First-principles data

| formula | space group | method | result |
|---|---|---|---|
| Ba2Rh3Ir | R-3m, #166 | r2SCAN | unit cell volume (hexagonal axes, Z = 3) 365.6 Å³ |
| K3NdAs2S8 | C2/c, #15 | r2SCAN+rVV10 | unit cell volume 1524 Å³; number of formula units Z 4 |
| YNbO4 | P2/c, #13 | r2SCAN+D3(BJ) | unit cell volume 145.2 Å³; number of formula units Z 2; volume per atom 12.10 Å³ |
| kawazulite (Bi2Te2Se) | - | rev-vdW-DF2 | unit cell volume (hexagonal axes) 497.4 Å³; number of atoms in the cell 15; volume per atom 33.16 Å³ |
| RbKHgSb | P-6m2, #187 | SevenNet-l3i5 (machine-learned potential) | unit cell volume 312.8 Å³; number of formula units Z 2; volume per atom 39.10 Å³ |
| CoAl | P213, #198 | r2SCAN | unit cell volume 94.08 Å³; number of atoms in the cell 8 |
| NbZr5N6 | C2/m, #12 | PET-MAD-S 1.6 (machine-learned potential) | unit cell volume (Z = 2) 287.1 Å³ |
| SnSiO4 | C2/m, #12 | SevenNet-0 (machine-learned potential) | unit cell volume 480.6 Å³; number of formula units Z 4 |
| ordered InTe0.5Se0.5 | C2/m, #12 | rev-vdW-DF2 | unit cell volume 946.2 Å³; number of atoms in the cell 32 |
| Li2IrSn | F-43m, #216 | r2SCAN | unit cell volume (16 atoms) 242.6 Å³ |
| YAlO3 | I4/mcm | r2SCAN | unit cell volume (Z = 4) 200.8 Å³ |
| ZrGe3O8 | Pmmm, #47 | SevenNet-0 (machine-learned potential) | unit cell volume (12 atoms) 128.4 Å³ |
| IF5 | Cm, #8 | vdW-DF-cx | unit cell volume 210.0 Å³; number of atoms in the cell 12 |
| CeMgCu4 | F-43m, #216 | r2SCAN | unit cell volume (24 atoms) 378.7 Å³ |
| ordered Ti0.5Zr0.5N | P-6m2, #187 | PET-OMAD-S (machine-learned potential) | unit cell volume (4 atoms) 42.08 Å³; volume per atom 10.52 Å³ |
| Au4InSb | R3, #146 | PET-OMAD-S (machine-learned potential) | unit cell volume (hexagonal axes) 353.1 Å³; number of atoms in the cell 18 |